## La$_{3}$Sn$_{4}$Bi [No. 140]
DFT-r2SCAN results
reflectivity for light of wavelength 450 nm: 53 %
reflectivity for light of wavelength 550 nm: 53 %
reflectivity for light of wavelength 633 nm: 52 %
reflectivity for light of wavelength 650 nm: 52 %

## Y6Zn2Ga [Immm]
DFT-r2SCAN results
reflectivity for light of wavelength 450 nm: 50 %
reflectivity for light of wavelength 550 nm: 53 %
reflectivity for light of wavelength 633 nm: 59 %
reflectivity for light of wavelength 650 nm: 59 %

## MgPdPtZn [I-4m2]
DFT-r2SCAN results
reflectivity for light of wavelength 450 nm: 54 %
reflectivity for light of wavelength 550 nm: 60 %
reflectivity for light of wavelength 633 nm: 65 %
reflectivity for light of wavelength 650 nm: 66 %

## NiPd$_{2}$Se$_{4}$ [No. 12]
DFT-r2SCAN results
reflectivity for light of wavelength 450 nm: 55 %
reflectivity for light of wavelength 550 nm: 66 %
reflectivity for light of wavelength 633 nm: 69 %
reflectivity for light of wavelength 650 nm: 69 %